Calculated properties

We ran r²SCAN+rVV10 on rutile RuO2 and found that its magnetic moment is 0.00 μB per formula unit.

When Sc2Te3 (Pnma) is calculated with r²SCAN+rVV10, the magnetic moment per formula unit is 0.00 μB.

When V8SrO20 (P2) is calculated with r²SCAN+U, the magnetic moment per formula unit is 0.00 μB.

When cotunnite-type BaBr2 is calculated with DFT (PBE), the magnetic moment is 0.00 μB per formula unit.

We ran r²SCAN+U on SrNi3O6 (C2/m) and found that its magnetic moment per formula unit is 0.00 μB.

When CaC2 (P2/m) is calculated with r2SCAN meta-GGA, the magnetic moment is 0.00 μB/formula unit.

When PdFe2S4 (Cmmm) is calculated with r²SCAN+rVV10, the net magnetic moment is 0.89 μB per formula unit.

We ran r²SCAN+rVV10 on AlCrBi2O6 (R3) (remark: other calculations of this phase find no net moment) and found that its net moment is 3.0 μB/formula unit.